Computed values

tetragonal Zr2Fe5SnB2 (space group P4/mbm)
functional: r2SCAN
ρ: 7.72 g/cm^3
energy relative to the most stable decomposition products: 217 meV/atom
cohesive energy Ec: 5.26 eV/atom
Fermi-level density of states: 0.64 per eV per atom

tetragonal Zr8Rh (space group I4/mmm)
functional: r2SCAN
average Bader charge of Zr: 0.24 e
average Bader charge of Rh: -1.90 e

KScO2 (space group R-3m), O vacancy
functional: HSE06
remark: further charges may be stable
E(2+/1+) - E_VBM: 2.83 eV
E_CBM - E(2+/1+): 2.54 eV
E(1+/0) - E_VBM: 4.18 eV
E_CBM - E(1+/0): 1.18 eV

monoclinic InGa3O6 (space group Cm), T = 600 K
functional: r2SCAN
median phonon group velocity (heat-carrying modes, minimum-κ direction): 1.6 km s⁻¹
median phonon scattering time for heat-carrying modes in the direction of poorest heat conduction: 2.1 ps

tetragonal MgZnSSe (space group P4/mmm)
functional: r2SCAN
lowest zone-center optical phonon frequency (negative if imaginary): -100.6 1/cm

orthorhombic Pb3VCl8 (space group C222)
functional: HSE06
theoretical direct band gap: 2.58 eV
theoretical band gap including spin-orbit coupling: 1.79 eV

orthorhombic K4Cu4SeS3 (space group Imm2), under biaxial strain of -1.2% in the (010) plane
functional: r2SCAN
lowest zone-center optical phonon frequency (negative if imaginary): 60.50 1/cm

Sc2AsSe (space group P63/mmc), neutral Se vacancy, Se-rich
functional: r2SCAN
energy of formation: 4.8 eV

triclinic HgMnI3 (space group P-1)
functional: HSE06
magnitude of the largest Mn magnetic moment within atomic spheres: 4.49 μ_B

monoclinic SrRhPdBi2 (space group P2_1/m)
functional: r2SCAN+rVV10
average Bader charge of Sr: 1.43 e
average Bader charge of Rh: -0.68 e
average Bader charge of Pd: -0.74 e
average Bader charge of Bi: -0.01 e

orthorhombic Pd4Si (space group Fdd2)
functional: r2SCAN
ρλ product along the least favorable axis: 16.4 ×10⁻¹⁶ Ω m²

orthorhombic HfSnS3 (space group Pnma), Sn-on-S antisite defect, Wyckoff site 4c, atomic coordinates 0.17, 0.25, 0.49
functional: r2SCAN+rVV10 with HSE06 band edges
remark: further charges may be stable
no. of unpaired electrons for defect charge +4: 0.00
no. of unpaired electrons for defect charge +3: 1
no. of unpaired electrons for defect charge +1: 1
no. of unpaired electrons for defect charge -1: 1
no. of unpaired electrons for defect charge -2: 0.00

P4/nmm CuMnAs(001) on Cmce Bi2TeO6(010)
functional: r2SCAN+rVV10 with HSE06 band edges
remark: this method failed a lab check: a barrier's change between two metals on one substrate
n-type Schottky barrier: 0.46 eV
p-type Schottky barrier: 2.51 eV

brookite TiO2 (space group Pbca), holes
functional: HSE06 + spin-orbit coupling
Seebeck coefficient at 600 K and a carrier concentration of 1e+18 cm⁻³: 729 uV/K
Seebeck coefficient at 600 K and a carrier concentration of 1e+19 cm⁻³: 532 uV/K
Seebeck coefficient at 600 K and a carrier concentration of 1e+20 cm⁻³: 341 uV/K
Seebeck coefficient at 600 K and a carrier concentration of 1e+21 cm⁻³: 186 uV/K

Ti8MnSn2 (space group Immm)
functional: r2SCAN
per-atom electron population of the occupied Sn(5p) states: 3.4
centroid of the occupied Sn 5p PDOS (EF = 0): -3.20 eV

perovskite barium tin oxide, T = 600 K
functional: r2SCAN
median mean free path of heat-carrying phonons: 6.6 nm
median heat-carrier speed: 3.3 km s⁻¹
τ_median of heat-conducting phonons: 2.8 ps

tetragonal SrGa2Te4 (space group I422)
functional: r2SCAN + spin-orbit coupling
remark: The undoped crystal's own electrons and holes change the coefficient by 10 μV/K or more up to 10¹⁸ per cm³ at 600 K and up to 10¹⁹ at 900 K, and the second set's often at heavier doping and lower temperature too. Those values, of which some even have their sign reversed, hang on the gap, and on giving electrons and holes the same relaxation time. r2SCAN usually makes a gap too narrow. HSE06 gives these bands a gap of 0.71 eV
thermoelectric power of the undoped crystal at 300 K: -212 uV/K
thermoelectric power of the undoped crystal at 600 K: -164 uV/K
thermoelectric power of the undoped crystal at 900 K: -136 uV/K

orthorhombic strontium metaborate (SrB2O4) (space group Pbcn)
functional: r2SCAN
elastic shear modulus: 39.1 GPa
modulus of elasticity: 100 GPa
Poisson's ratio: 0.28
ρ: 3.34 g/cm^3
K: 61.5 GPa
universal elastic anisotropy (AU): 3.3

cubic Fr3IrH6 (space group Fm-3m)
functional: r2SCAN
electric field gradient (EFG) Vzz at iridium nuclei: 0.00 ×10²¹ V/m²
electric field gradient (EFG) Vzz at hydrogen nuclei: 1.31 ×10²¹ V/m²
asymmetry parameter η of the H EFG tensor: 0.00
H quadrupolar coupling magnitude: 0.091 MHz
highest H NQR frequency: 0.068 MHz

Al2SbAs (space group P-4m2), C on As's site, in the growth that favours it most
functional: r2SCAN+rVV10 with HSE06 band edges
defect formation energy ΔHD,q (q = 0, EF = EV): 2.01 eV
defect formation energy ΔHD,q (q = -1, EF = EV): 2.06 eV

rhombohedral Sc8Ge3PS4 (space group R-3m)
functional: r2SCAN
mean Bader basin volume V_Bader of Sc: 11.0 Å3
mean Bader basin volume V_Bader of Ge: 28.9 Å3
mean Bader basin volume V_Bader of P: 27.7 Å3
mean Bader basin volume V_Bader of S: 26.2 Å3

tetragonal PtAu8 (space group I4/mmm)
functional: r2SCAN
remark: elastically unstable
ρ: 18.8 g/cm^3

monoclinic Ca2TmTaO6 (space group P2_1/c)
functional: r2SCAN
density-of-states mass of conduction electrons: 1.0 mₑ
effective conduction band density of states (300 K): 2.7e+19 cm⁻³
energy separation to the next conduction band: 0.07 eV

cubic zinc chromite (ZnCr2O4) (space group Fd-3m)
functional: r2SCAN+U
magnetic moment per atom: 0.0 μ_B/atom